Computed values

Task: estimate the PET-OMat-S (machine-learned potential) result for As2HfIr2Zr (P-4m2, #115).
Answer: unit-cell volume 116.2 Å³ and number of formula units Z 1

Q: What does r2SCAN meta-GGA give for Nb3Au (Pm-3n)?
A: The unit-cell volume is 142.1 Å³ and the number of formula units Z is 2.

Task: estimate the r2SCAN+D3(BJ)-ATM result for Ga6InP7 (R3m, #160).
Answer: unit-cell volume (hexagonal axes) 873.0 Å³ and number of formula units Z 3

Task: estimate the DFT (PBEsol) result for Bi2LaO6Sb (Cmc21, #36).
Answer: unit-cell volume 604.4 Å³, number of atoms in the cell 40 and volume per atom 15.11 Å³

Q: What does r2SCAN+rVV10 give for AsCrCuO5 (C2/c, #15)?
A: The unit-cell volume (Z = 4) is 367.7 Å³ and the volume per atom is 11.49 Å³.

Q: What does r2SCAN meta-GGA give for Cu2Hf4Ti3Zr3 (R-3m, #166)?
A: The unit-cell volume (hexagonal axes) is 705.7 Å³ and the number of formula units Z is 3.

Q: What does r2SCAN+U give for Mg8Ni5O14 (P-1, #2)?
A: The unit-cell volume is 254.3 Å³ and the number of atoms in the cell is 27.

Task: estimate the SevenNet-0 (machine-learned potential) result for AlN4Sc3 (P2/m, #10).
Answer: unit-cell volume 172.2 Å³ and number of formula units Z 2

Q: What does r2SCAN+rVV10 give for As2Te3O11 (P-1)?
A: The unit-cell volume is 463.7 Å³ and the number of atoms in the cell is 32.

Q: What does DFT-LDA give for Li5PO (P4/mmm)?
A: The unit-cell volume (Z = 1) is 74.57 Å³ and the volume per atom is 10.65 Å³.

Task: estimate the r2SCAN meta-GGA result for CInNbSc (P63mc, #186).
Answer: unit-cell volume 134.6 Å³, number of formula units Z 2 and volume per atom 16.82 Å³

Q: What does r2SCAN meta-GGA give for IrRuSi2 (Pmn21, #31)?
A: The unit-cell volume (8 atoms) is 108.7 Å³ and the volume per atom is 13.58 Å³.

Task: estimate the DFT-LDA result for Rb2LiYBr6 elpasolite (Fm-3m).
Answer: unit-cell volume (Z = 4) 1195 Å³

Q: What does DFT-LDA give for Hf6N12ScZr3 (P2/m, #10)?
A: The unit-cell volume is 267.7 Å³ and the number of formula units Z is 1.

Q: What does rVV10 give for S8SiSn6 (F-43m, #216)?
A: The unit-cell volume is 1883 Å³, the number of atoms in the cell is 60 and the volume per atom is 31.38 Å³.

Task: estimate the r2SCAN meta-GGA result for orthorhombic magnesium metasilicate perovskite.
Answer: unit-cell volume 162.5 Å³ and number of formula units Z 4